Formula  Symmetry  Functional  Result
Rh3CaO4  No. 223  r2SCAN meta-GGA  wavelength at the reflectance minimum 580 nm; R_min at the reflectivity dip 25 %
NbMnRuSi  F-43m  r2SCAN meta-GGA  formation enthalpy -0.4 eV per atom
NiRu2GeSi2  No. 123  r2SCAN meta-GGA  single-crystal elastic constant C33 407.3 GPa; single-crystal elastic constant C44 74.99 GPa; Poisson's ratio (Hill) 0.343; longitudinal sound velocity vl (polycrystalline) 6.318 km s⁻¹; shear sound speed (polycrystalline) 3.087 km s⁻¹; θD from the mean sound velocity 446.7 K
Ga3Sc2N5  No. 44  r2SCAN+rVV10  formation enthalpy -1.1 eV per atom